Zr6ON2 in P-31m
functional: r²SCAN
bulk elastic modulus: 170 GPa

CdAt3 in C2, No. 5, neutral At monovacancy (VAt) (site 2 of 4), 32-atom cell
functional: r2SCAN+D3(BJ)
total spin magnetic moment of the cell: 0.996 μ_B
highest spin moment of any atom: 0.169 μ_B

6H-BaRuO3
functional: r²SCAN
rate of change of the top mode's frequency with pressure: 9.7 cm-1/GPa
Grüneisen parameter of the highest-frequency mode: 2.24
modulus of volume elasticity: 147 GPa

Mo3Co2Ni in P-6m2, No. 187
functional: GGA-PBEsol
mean atomic volume: 12.8 Å³ per atom

Si(111)–WSi2 interface, with interfacial Se
functional: r²SCAN
interfacial energy per unit area (γ_int): 1.58 J m-2

CrMnPt6 in P4/mmm, No. 123
functional: TPSS
remark: doubtful: it includes the strain energy of another functional's geometry
formation energy from the elements: -0.29 eV atom⁻¹

RaMg2S3 in Immm, (010) surface, 10.4 Å film
functional: HSE06
theoretical band-gap energy: 3.32 eV

Cd2Sn2AsP2Sb in C2, No. 5
functional: r²SCAN
lowest optical phonon frequency at Γ (imaginary shown as negative): 47.99 cm^-1

K3Tb2ScS6 in C2/m, No. 12
functional: r2SCAN+rVV10 shifted to the HSE06 gap
long-wavelength limit of the optical refractive index n_∞: 2.20
ε_inf: 4.82
index of refraction n for 589 nm light: 2.31
static electronic birefringence: 0.118
birefringence (λ = 589 nm): 0.152
Abbe number: 14

amorphous Ge27As24Se29Te20
functional: r2SCAN+rVV10
remark: a learned potential made the glass
density: 4.839 g/cc
Young's modulus E: 23.947 GPa
average number of nearest neighbors per atom: 2.790
average bond distance: 2.501 Å
formation energy per atom (E_form): -0.033 eV atom⁻¹

LaPdSn in Pnma
functional: r²SCAN
stiffness coefficient c44: 35.3 GPa
stiffness coefficient c55: 27.7 GPa
stiffness coefficient c66: 31.9 GPa

InAl7N8(010) surface in Cm, No. 8
functional: r²SCAN
specific surface energy: 2.97 J m-2

Ca2AlTiSi2O9F in P1, No. 1, at 300 K
functional: r²SCAN
lattice heat conductivity: 3.8 W m⁻¹ K⁻¹
isotope-pure lattice thermal conductivity (LTC): 3.9 W m⁻¹ K⁻¹
phonon thermal conductivity κ_ph in grains of size 100 nm: 3.2 W m⁻¹ K⁻¹
lattice thermal diffusivity: 1.5 mm²/s
isochoric volumetric heat capacity: 2.54 MJ/(m³ K)
specific-heat-weighted anharmonic phonon linewidth in percent of frequency: 2.6

La2SnI8 in C2/m, No. 12, Sn-119 Mossbauer data
functional: r2SCAN+rVV10
isomer shift at Sn nuclei (CaSnO3 or SnO2 standard): 4.03 mm/s
ΔE_Q(Sn): -0.39 mm/s
Sn-site V_zz: 4.73 ×10²¹ V/m²
quadrupole asymmetry parameter for tin: 0.14

TaBSe in R-3m, No. 166
functional: HSE06+D3(BJ)
lowest optical phonon frequency at Γ (imaginary shown as negative): 99.85 cm^-1

Mn3Sn5Br16 in Cm, No. 8, Sn-119 Mossbauer data
functional: r2SCAN+rVV10
mean IS (vs. CaSnO3 or SnO2): 4.20 mm/s

HfTa5Nb4 in P4/mmm, No. 123
functional: r²SCAN
unscreened intraband plasma energy: 6.56 eV
lowest unscreened intraband plasma energy over electric-field directions: 4.45 eV
lowest plasmon energy: 13.59 eV
LSPR quality factor −ε′/ε″ (λ = 633 nm): 0.47
solar absorptance of an opaque sample: 32 %
visible transmittance T_vis at a film thickness of 10 nm: 36 %

C12H16ClN3O2S in P-1
functional: r2SCAN+rVV10
number of electrons in occupied 2p states per N atom: 3.7
centroid of the occupied N 2p PDOS (E_VBM = 0): -5.30 eV
number of electrons in occupied 3p states per S atom: 3.8
centroid of the occupied S 3p PDOS (E_VBM = 0): -3.53 eV
number of electrons in occupied 3p states per Cl atom: 5.1
centroid of the occupied Cl 3p PDOS (E_VBM = 0): -3.44 eV

EuAgSeF in P4/nmm, No. 129
functional: GGA-PBEsol
magnetic moment: 1.74 μB per atom

Mg2TeSe in R3m, No. 160, interstitial N atom (N_i)
functional: r2SCAN+rVV10, against HSE06's band edges
donor transition level below the conduction band minimum: 2.15 eV
acceptor charge transition level referenced to the VBM: 1.32 eV
ionization energy of the deepest defect level, measured from the nearer band edge: 1.31 eV

HfAu4Zn2 in R-3m, No. 166
functional: r²SCAN
formation energy from the elements: -0.28 eV atom⁻¹

Sr2CoPdO6 in P-1, No. 2
functional: r2SCAN+U
number of electrons in occupied 3d states per Co atom: 6.8
centroid of the occupied Co 3d PDOS (E_VBM = 0): -4.29 eV
number of electrons in occupied 4d states per Pd atom: 7.8
centroid of the occupied Pd 4d PDOS (E_VBM = 0): -4.00 eV
number of electrons in occupied 2p states per O atom: 5.0
centroid of the occupied O 2p PDOS (E_VBM = 0): -2.59 eV

Ti5Si2As2 in Cmce, No. 64
functional: r²SCAN
imaginary dielectric function ε_2 (interband only) at 3 eV: 14
imaginary dielectric function ε_2 (interband only) at 5 eV: 11

NiPtO4 in Cmmm, No. 65
functional: r2SCAN+U
vibrational Helmholtz energy A_vib at 50 K: 74 meV atom⁻¹
vibrational Helmholtz energy A_vib at 100 K: 73 meV atom⁻¹
vibrational Helmholtz energy A_vib at 200 K: 66 meV atom⁻¹
vibrational Helmholtz energy A_vib at 298 K: 53 meV atom⁻¹
vibrational Helmholtz energy A_vib at 600 K: -24 meV atom⁻¹
vibrational Helmholtz energy A_vib at 1000 K: -180 meV atom⁻¹